DFT results

formula, symmetry, theory, result
HgO, No. 216, PBEsol, unit cell volume (8 atoms) 141.9 Å³; volume per atom 17.73 Å³
Rb₂NiS₂, No. 71, PET-OMat-S (machine-learned potential), unit cell volume (Z = 2) 254.8 Å³
SnSi₇, No. 215, r2SCAN, unit cell volume 173.6 Å³; number of formula units Z 1
TaPbP, No. 129, PET-MAD-S 1.6 (machine-learned potential), cell volume V (6 atoms) 121.6 Å³; volume per atom 20.27 Å³
SnGe₂Si₅, No. 111, GFN1-xTB (tight binding), unit cell volume 189.0 Å³; number of atoms in the cell 8; volume per atom 23.62 Å³
Sb, P63/mmc, PBE+D3(BJ), unit cell volume 52.31 Å³; number of atoms in the cell 2; volume per atom 26.15 Å³
full-Heusler Co₂MnSb, -, MACE-MPA-0 (machine-learned potential), volume of the conventional unit cell (16 atoms) 215.3 Å³
TaAl4, I4/m, r2SCAN, unit cell volume 159.9 Å³; number of formula units Z 2
B₂NP, No. 187, vdW-DF-C09, cell volume V 47.14 Å³; number of formula units Z 1
Y₂Mn₃NiGe₄, No. 21, PET-OMat-S (machine-learned potential), conventional cell volume (Z = 2) 335.2 Å³
zincblende InAs, -, MACE-MPA-0 (machine-learned potential), conventional cell volume 237.8 Å³; number of atoms in the cell 8; volume per atom 29.72 Å³
HfZr₃C₂, No. 166, r2SCAN, "unit cell volume (hexagonal axes, 36 atoms) 614.9 Å³"
rhombohedral graphitic C3N4, R3m, r2SCAN+rVV10, unit cell volume (hexagonal axes) 182.1 Å³; number of formula units Z 3
Hf4AlC2S, P-6m2, r2SCAN, conventional cell volume (8 atoms) 125.8 Å³
LiCuFeSnS₄, No. 6, r2SCAN, cell volume (8 atoms) 156.0 Å³
ScSn₂N₃, No. 164, PBEsol, cell volume V 78.36 Å³; number of atoms in the cell 6
WP2, Cmc21, PBE, cell volume V (Z = 4) 178.8 Å³
Rb₂SbBrCl₄, No. 1, r2SCAN+rVV10, unit cell volume 252.7 Å³; number of atoms in the cell 8
SrSiN₂, No. 129, PET-MAD-S 1.6 (machine-learned potential), volume of the unit cell (Z = 2) 100.5 Å³
CrPt₄Au₃, No. 139, PBEsol, conventional cell volume 247.2 Å³; number of formula units Z 2; volume per atom 15.45 Å³
rhombohedral BS, -, BEEF-vdW, conventional cell volume (hexagonal axes) 174.9 Å³; number of formula units Z 6; volume per atom 14.58 Å³
Y₂PdCd, No. 225, PBEsol, unit cell volume 365.0 Å³; number of formula units Z 4
ZrVNiSi₃, No. 38, HSEsol, unit cell volume (12 atoms) 169.1 Å³
YMo2N5, Pbcn, r2SCAN, unit cell volume 541.8 Å³; number of formula units Z 4
TlSnI₃, No. 148, r2SCAN, "cell volume (hexagonal axes, Z = 6) 1385 Å³"
MgScV₂N, No. 123, PBEsol, unit cell volume (5 atoms) 69.62 Å³
SmOCl, No. 166, PBEsol, "conventional cell volume (hexagonal axes, Z = 6) 371.1 Å³"
LaCu₃₁O₄₈, No. 146, r2SCAN+U, unit-cell volume (hexagonal axes) 2309 Å³; number of formula units Z 3
HfZrTiPd₄As₄, No. 6, r2SCAN, unit cell volume 194.6 Å³; number of formula units Z 1
Pb2SeTe, R3m, PBE, "volume of the unit cell (hexagonal axes, 12 atoms) 514.8 Å³"
A15 Nb₃Au, -, PBE+rVV10L, unit cell volume (Z = 2) 141.7 Å³
InGa₄As₅, No. 160, PET-OMat-S (machine-learned potential), volume of the unit cell (hexagonal axes) 749.7 Å³; number of formula units Z 3